Simulation summary

Task: estimate the r²SCAN result for Rb3Y(IO3)6 in P-1.
Answer: Y-site V$_{zz}$ -4.32 ×10²¹ V/m² and quadrupole asymmetry parameter for yttrium 0.87

Q: What does r²SCAN give for BaPa$_{2}$N$_{4}$ in Fd$\bar{3}$m?
A: The Ba-site V$_{zz}$ is 0.00 ×10²¹ V/m², the Pa-site V$_{zz}$ is -79.4 ×10²¹ V/m², the quadrupole asymmetry parameter for protactinium is 0.00, the N-site V$_{zz}$ is -0.147 ×10²¹ V/m², the quadrupole asymmetry parameter for nitrogen is 0.00 and the absolute value of eQV_zz/h at the nitrogen nucleus is 0.073 MHz.

Q: What does r²SCAN give for Eu$_{2}$Pd$_{2}$In in C2/c?
A: The Eu-site V$_{zz}$ is 8.82 ×10²¹ V/m², the quadrupole asymmetry parameter for europium is 0.94, the absolute value of eQV_zz/h at the europium nucleus is 193 MHz, the highest NQR transition frequency for Eu is 51.4 MHz, the Pd-site V$_{zz}$ is 10.7 ×10²¹ V/m² and the quadrupole asymmetry parameter for palladium is 0.57.

Task: estimate the r²SCAN result for Pd$_{2}$BiAs in R$\bar{3}$m.
Answer: Bi-site V$_{zz}$ 31.1 ×10²¹ V/m², quadrupole asymmetry parameter for bismuth 0.00, absolute value of eQV_zz/h at the bismuth nucleus 318 MHz, highest NQR transition frequency for Bi 53.0 MHz, As-site V$_{zz}$ 10.4 ×10²¹ V/m² and quadrupole asymmetry parameter for arsenic 0.00

Q: What does r²SCAN+U give for CoGeAsO$_{6}$ in C2/c?
A: The Co-site V$_{zz}$ is 20.2 ×10²¹ V/m², the quadrupole asymmetry parameter for cobalt is 0.05, the absolute value of eQV_zz/h at the cobalt nucleus is 205 MHz, the highest NQR transition frequency for Co is 43.9 MHz, the Ge-site V$_{zz}$ is 2.51 ×10²¹ V/m² and the quadrupole asymmetry parameter for germanium is 0.08.

Task: estimate the r²SCAN+rVV10 result for CsCuUS4 in P21/m.
Answer: Cs-site V$_{zz}$ 6.19 ×10²¹ V/m², quadrupole asymmetry parameter for cesium 0.72, absolute value of eQV_zz/h at the cesium nucleus 0.513 MHz, highest NQR transition frequency for Cs 0.104 MHz, Cu-site V$_{zz}$ -4.49 ×10²¹ V/m² and quadrupole asymmetry parameter for copper 0.74

Q: What does r²SCAN give for Ca$_{2}$Cu$_{3}$Ga$_{5}$ in Ibam?
A: The Ca-site V$_{zz}$ is 1.17 ×10²¹ V/m², the quadrupole asymmetry parameter for calcium is 0.18, the absolute value of eQV_zz/h at the calcium nucleus is 1.15 MHz and the highest NQR transition frequency for Ca is 0.246 MHz.

Q: What does r²SCAN give for Sc$_{3}$Ag$_{2}$Zn in P4/mmm?
A: The Ag-site V$_{zz}$ is -0.70 ×10²¹ V/m², the quadrupole asymmetry parameter for silver is 0.00, the Zn-site V$_{zz}$ is 0.27 ×10²¹ V/m², the quadrupole asymmetry parameter for zinc is 0.00, the absolute value of eQV_zz/h at the zinc nucleus is 0.797 MHz and the highest NQR transition frequency for Zn is 0.239 MHz.

Q: What does r²SCAN+rVV10 give for CaMnSi in P4/nmm?
A: The Ca-site V$_{zz}$ is 0.154 ×10²¹ V/m², the quadrupole asymmetry parameter for calcium is 0.00, the absolute value of eQV_zz/h at the calcium nucleus is 0.152 MHz, the highest NQR transition frequency for Ca is 0.032 MHz, the Mn-site V$_{zz}$ is 1.64 ×10²¹ V/m² and the quadrupole asymmetry parameter for manganese is 0.00.

Q: What does r²SCAN+rVV10 give for Rb$_{2}$Sn$_{3}$Cl$_{8}$ in C2/m?
A: The Rb-site V$_{zz}$ is 2.32 ×10²¹ V/m², the quadrupole asymmetry parameter for rubidium is 0.43, the absolute value of eQV_zz/h at the rubidium nucleus is 7.48 MHz and the highest NQR transition frequency for Rb is 3.86 MHz.

Task: estimate the r²SCAN result for Ac$_{3}$Ga$_{5}$SnO$_{14}$ in P321.
Answer: Ac-site V$_{zz}$ 22.5 ×10²¹ V/m², quadrupole asymmetry parameter for actinium 0.31, Sn-site V$_{zz}$ -4.07 ×10²¹ V/m² and quadrupole asymmetry parameter for tin 0.00

Task: estimate the r²SCAN result for Ba2Au17 in R-3m.
Answer: Ba-site V$_{zz}$ 4.24 ×10²¹ V/m², quadrupole asymmetry parameter for barium 0.00, absolute value of eQV_zz/h at the barium nucleus 24.2 MHz and highest NQR transition frequency for Ba 12.1 MHz

Q: What does r²SCAN give for MnFeCrSe4 in P4122?
A: The Mn-site V$_{zz}$ is 0.24 ×10²¹ V/m², the quadrupole asymmetry parameter for manganese is 0.62, the absolute value of eQV_zz/h at the manganese nucleus is 1.88 MHz, the highest NQR transition frequency for Mn is 0.531 MHz, the Fe-site V$_{zz}$ is 0.78 ×10²¹ V/m² and the quadrupole asymmetry parameter for iron is 0.70.

Task: estimate the r²SCAN result for NbFe$_{2}$Ir in P4/mmm.
Answer: Nb-site V$_{zz}$ 0.65 ×10²¹ V/m², quadrupole asymmetry parameter for niobium 0.00, absolute value of eQV_zz/h at the niobium nucleus 5.07 MHz, highest NQR transition frequency for Nb 0.844 MHz and Fe-site V$_{zz}$ 4.90 ×10²¹ V/m²

Task: estimate the r²SCAN result for nadorite (PbSbO$_{2}$Cl).
Answer: O-site V$_{zz}$ 4.60 ×10²¹ V/m², quadrupole asymmetry parameter for oxygen 0.80, absolute value of eQV_zz/h at the oxygen nucleus 2.85 MHz, highest NQR transition frequency for O 0.779 MHz, Cl-site V$_{zz}$ -0.66 ×10²¹ V/m² and quadrupole asymmetry parameter for chlorine 0.72

Q: What does r²SCAN give for Ba$_{6}$CmO$_{8}$ in Fm$\bar{3}$m?
A: The Ba-site V$_{zz}$ is 15.1 ×10²¹ V/m², the quadrupole asymmetry parameter for barium is 0.83, the absolute value of eQV_zz/h at the barium nucleus is 86.3 MHz and the highest NQR transition frequency for Ba is 47.9 MHz.

Q: What does r²SCAN give for Zr$_{6}$Ga$_{2}$Al in P$\bar{6}$2m?
A: The Ga-site V$_{zz}$ is 6.44 ×10²¹ V/m², the quadrupole asymmetry parameter for gallium is 0.04, the absolute value of eQV_zz/h at the gallium nucleus is 26.6 MHz, the highest NQR transition frequency for Ga is 13.3 MHz, the Al-site V$_{zz}$ is 0.06 ×10²¹ V/m² and the quadrupole asymmetry parameter for aluminum is 0.54.

Q: What does r²SCAN+rVV10 give for ZrSeCl in Pmmn?
A: The Zr-site V$_{zz}$ is 1.12 ×10²¹ V/m², the quadrupole asymmetry parameter for zirconium is 0.27, the absolute value of eQV_zz/h at the zirconium nucleus is 4.75 MHz, the highest NQR transition frequency for Zr is 1.40 MHz, the Se-site V$_{zz}$ is -0.62 ×10²¹ V/m² and the quadrupole asymmetry parameter for selenium is 0.86.

Task: estimate the r²SCAN result for KAuP2 in C2/c.
Answer: K-site V$_{zz}$ 2.03 ×10²¹ V/m², quadrupole asymmetry parameter for potassium 0.17, absolute value of eQV_zz/h at the potassium nucleus 2.96 MHz, highest NQR transition frequency for K 1.49 MHz, P-site V$_{zz}$ -9.05 ×10²¹ V/m² and quadrupole asymmetry parameter for phosphorus 0.62

Task: estimate the r²SCAN result for Li$_{2}$PbCdF$_{8}$ in Cmmm.
Answer: Cd-site V$_{zz}$ -14.9 ×10²¹ V/m² and quadrupole asymmetry parameter for cadmium 0.73

Q: What does r²SCAN give for MgZn2Ga6 in C2/c?
A: The Mg-site V$_{zz}$ is 0.76 ×10²¹ V/m², the quadrupole asymmetry parameter for magnesium is 0.67, the absolute value of eQV_zz/h at the magnesium nucleus is 3.68 MHz, the highest NQR transition frequency for Mg is 1.03 MHz, the Zn-site V$_{zz}$ is -4.69 ×10²¹ V/m² and the quadrupole asymmetry parameter for zinc is 0.62.

Task: estimate the r²SCAN+rVV10 result for TlAgScCl6 in C2.
Answer: Tl-site V$_{zz}$ -2.18 ×10²¹ V/m², quadrupole asymmetry parameter for thallium 0.84, Ag-site V$_{zz}$ -8.21 ×10²¹ V/m², quadrupole asymmetry parameter for silver 0.12, Sc-site V$_{zz}$ -1.48 ×10²¹ V/m² and quadrupole asymmetry parameter for scandium 0.54

Task: estimate the r²SCAN result for ScNi$_{15}$Zn$_{4}$ in P4/mmm.
Answer: Sc-site V$_{zz}$ -0.04 ×10²¹ V/m², quadrupole asymmetry parameter for scandium 0.00, absolute value of eQV_zz/h at the scandium nucleus 0.229 MHz and highest NQR transition frequency for Sc 0.049 MHz

Q: What does r²SCAN give for NbCo$_{5}$Ga$_{4}$ in P4/mmm?
A: The Nb-site V$_{zz}$ is -3.27 ×10²¹ V/m², the quadrupole asymmetry parameter for niobium is 0.15, the absolute value of eQV_zz/h at the niobium nucleus is 25.3 MHz and the highest NQR transition frequency for Nb is 4.21 MHz.

Q: What does r²SCAN+rVV10 give for Y$_{5}$Te$_{4}$Se in I4/mmm?
A: The Se-site V$_{zz}$ is -7.92 ×10²¹ V/m² and the quadrupole asymmetry parameter for selenium is 0.00.

Task: estimate the r²SCAN result for Sr2PtZn6 in P-3m1.
Answer: Sr-site V$_{zz}$ 1.15 ×10²¹ V/m², quadrupole asymmetry parameter for strontium 0.00, absolute value of eQV_zz/h at the strontium nucleus 8.50 MHz, highest NQR transition frequency for Sr 1.42 MHz, Zn-site V$_{zz}$ -3.96 ×10²¹ V/m² and quadrupole asymmetry parameter for zinc 0.61

Task: estimate the r²SCAN+rVV10 result for PtAsBr in P4$_{2}$/mmc.
Answer: As-site V$_{zz}$ 2.36 ×10²¹ V/m², quadrupole asymmetry parameter for arsenic 0.05, absolute value of eQV_zz/h at the arsenic nucleus 17.8 MHz, highest NQR transition frequency for As 8.89 MHz, Br-site V$_{zz}$ -30.5 ×10²¹ V/m² and quadrupole asymmetry parameter for bromine 0.51

Task: estimate the r²SCAN result for CaAgSb in Pnma.
Answer: Ca-site V$_{zz}$ 0.64 ×10²¹ V/m², quadrupole asymmetry parameter for calcium 0.04, absolute value of eQV_zz/h at the calcium nucleus 0.629 MHz, highest NQR transition frequency for Ca 0.135 MHz, Ag-site V$_{zz}$ -1.88 ×10²¹ V/m² and quadrupole asymmetry parameter for silver 0.48

Task: estimate the r²SCAN+rVV10 result for IrBr$_{3}$Cl in Cc.
Answer: Cl-site V$_{zz}$ 22.6 ×10²¹ V/m², quadrupole asymmetry parameter for chlorine 0.47, absolute value of eQV_zz/h at the chlorine nucleus 44.7 MHz and highest NQR transition frequency for Cl 23.2 MHz

Q: What does r²SCAN give for Ba$_{8}$Ag$_{2}$Ge in Cm?
A: The Ag-site V$_{zz}$ is -7.18 ×10²¹ V/m², the quadrupole asymmetry parameter for silver is 0.63, the Ge-site V$_{zz}$ is 2.77 ×10²¹ V/m², the quadrupole asymmetry parameter for germanium is 0.41, the absolute value of eQV_zz/h at the germanium nucleus is 13.1 MHz and the highest NQR transition frequency for Ge is 2.16 MHz.

Task: estimate the r²SCAN result for GdRuB$_{2}$ in Pnma.
Answer: Gd-site V$_{zz}$ 10.1 ×10²¹ V/m², quadrupole asymmetry parameter for gadolinium 0.49, absolute value of eQV_zz/h at the gadolinium nucleus 312 MHz, highest NQR transition frequency for Gd 162 MHz, Ru-site V$_{zz}$ 8.22 ×10²¹ V/m² and quadrupole asymmetry parameter for ruthenium 0.60

Task: estimate the r²SCAN+rVV10 result for Ba$_{3}$Zn$_{2}$As$_{2}$P$_{2}$ in C2/m.
Answer: Zn-site V$_{zz}$ 2.71 ×10²¹ V/m², absolute value of eQV_zz/h at the zinc nucleus 7.99 MHz, highest NQR transition frequency for Zn 2.37 MHz, As-site V$_{zz}$ 27.3 ×10²¹ V/m² and quadrupole asymmetry parameter for arsenic 0.59